DFT results

crystal  symmetry  case  theory  result
Na2TlAlF6  R3  -  r²SCAN + SOC  valence-band spin splitting Δ$_v$ 6 meV; spin-splitting energy ΔE (CB) 19 meV; spin-splitting strength α in the conduction band 0.24 eV Å
NiZnSb$_2$(11$\bar{2}$0) slab  #164  nonmagnetic calculation  r2SCAN meta-GGA  workfunction 4.4 eV
face-centered cubic Al(111) on a trigonal La$_2$O$_2$S(01$\bar{1}$1) substrate  -  -  r²SCAN+rVV10  shortest interatomic distance across the interface 1.85 angstrom; interfacial dipole shift 1.62 eV
CsPt$_2$Se$_3$  #166  -  HSE06 + SOC  σ$_a$/τ (undoped, 900 K) 0.0012 ×10¹⁸ per Ω m s; σ$_{cc}$/τ at zero doping and T = 900 K 0.00038 ×10¹⁸ per Ω m s